{"compound": "Cs3Y2I9 (cesium yttrium iodide)", "space_group": "#15", "method": "PBEsol ΔSCF", "Ce³⁺ Stokes shift [eV]": 0.58}